First-principles data

SOGGA predicts that Ca1 Hf1 N2 in R3̄m, No. 166 has a conventional cell volume (hexagonal axes, 12 atoms) of 151.9 Å³ and a volume per atom of 12.66 Å³. DFT (r2SCAN) predicts that SrYGa2 in P4/mmm has a unit-cell volume (Z = 1) of 103.1 Å³ and a volume per atom of 25.77 Å³. DFT (r2SCAN) predicts that Bi2 La5 Sn2 in Cmce, No. 64 has a volume of the conventional unit cell (Z = 4) of 1239 Å³. DFT (r2SCAN) gives In1 Mg1 Pd1 Sc1 in F4̄3m, No. 216 a unit cell volume of 296.3 Å³ and a number of formula units Z of 4. WC predicts that As3 Cd2 Cs1 Mg2 in P4̄m2, No. 115 has a unit cell volume (8 atoms) of 212.4 Å³ and a volume per atom of 26.55 Å³. DFT (r2SCAN) gives B2 C1 Lu1 Ni2 in I4/mmm, No. 139 a volume of the unit cell of 124.8 Å³ and a number of formula units Z of 2. DFT (r2SCAN) predicts that Au1 Ba4 Rh2 Zn1 in P6̄m2, No. 187 has a unit cell volume (Z = 1) of 306.3 Å³. r2SCAN+rVV10 gives Al1 Na1 Se2 in I4̄2d, No. 122 a cell volume V of 409.4 Å³ and a number of formula units Z of 4. DFT (r2SCAN) predicts that Pd4 Pt4 Ta1 in I4/mmm, No. 139 has a unit cell volume (18 atoms) of 274.5 Å³. DFT (r2SCAN) gives Ca2Rh2Al in C2/c a unit-cell volume (Z = 4) of 414.4 Å³. r2SCAN+rVV10 gives F1 Lu1 O1 in R3̄m, No. 166 a conventional cell volume (hexagonal axes) of 220.5 Å³ and a number of formula units Z of 6. revPBE gives orthorhombic ZnSb a volume of the conventional unit cell (Z = 8) of 414.7 Å³ and a volume per atom of 25.92 Å³. DFT-PBEsol predicts that Ca1 Cu1 Sn1 Zn2 in Fmm2, No. 42 has a conventional cell volume (20 atoms) of 388.4 Å³. PET-OMAD-S (machine-learned potential) predicts that Hg1 S1 Se4 Zn4 in R3m, No. 160 has a unit cell volume (hexagonal axes, 30 atoms) of 686.6 Å³. rVV10 predicts that Hf2 Pt1 S1 Se5 in P3m1, No. 156 has a cell volume of 218.4 Å³ and a number of atoms in the cell of 9. DFT-PBE predicts that Hf1 N8 Si5 in Pm, No. 6 has a unit cell volume of 163.0 Å³, a number of atoms in the cell of 14 and a volume per atom of 11.65 Å³. WC predicts that Mg2 Pb1 in Fm3̄m, No. 225 has a unit cell volume of 317.9 Å³ and a number of atoms in the cell of 12. PET-OMat-S+D3(BJ) (machine-learned potential) predicts that As3 P1 Te6 in Pm, No. 6 has a volume of the unit cell of 265.7 Å³ and a number of atoms in the cell of 10. SevenNet-0+D3(BJ) (machine-learned potential) predicts that 1T-PtS₂ has a cell volume (Z = 1) of 52.30 Å³. DFT (r2SCAN) predicts that Ag1 Ga3 La2 Pt4 in P4̄m2, No. 115 has a volume of the conventional unit cell (Z = 1) of 197.4 Å³. DFT (r2SCAN) predicts that Lu2 O9 Zr3 in P1̄, No. 2 has a cell volume V of 339.6 Å³, a number of formula units Z of 2 and a volume per atom of 12.13 Å³. DFT (r2SCAN) gives F6 Rb1 Ru1 in R3̄m, No. 166 a unit cell volume (hexagonal axes) of 389.5 Å³ and a number of formula units Z of 3. DFT-PBEsol gives Ti3Pt2Cu2Al in Pmm2 a unit cell volume of 117.2 Å³ and a number of atoms in the cell of 8. DFT (r2SCAN) gives B2 Ba1 O6 Sn1 in R3̄c, No. 167 a unit cell volume (hexagonal axes, Z = 6) of 773.4 Å³. PET-OMAD-S (machine-learned potential) gives Ca1 P2 Zn2 in P3̄m1, No. 164 a unit cell volume (5 atoms) of 92.51 Å³. r2SCAN+rVV10 predicts that C49 TiSi2 in Cmcm has a unit-cell volume (Z = 4) of 168.9 Å³. DFT-PBE predicts that B2 CoTi (remark: doubtful) has a unit cell volume (2 atoms) of 26.26 Å³. MACE-MPA-0 (machine-learned potential) gives L12 TaRh₃ a cell volume V (4 atoms) of 59.46 Å³. DFT (r2SCAN) predicts that Ge1 O8 Sn3 in Immm, No. 71 has a conventional cell volume of 274.1 Å³, a number of atoms in the cell of 24 and a volume per atom of 11.42 Å³. hybrid DFT (HSE06) gives Cd1 K1 Li1 S2 in C2/m, No. 12 a unit cell volume of 499.2 Å³ and a number of formula units Z of 4. DFT-PBE gives Br1 Cl1 H6 Li8 O6 in Pm, No. 6 a cell volume V (22 atoms) of 262.2 Å³. PBE+U gives F2 Na1 O2 V1 in P2₁/m, No. 11 a unit cell volume (Z = 2) of 161.6 Å³.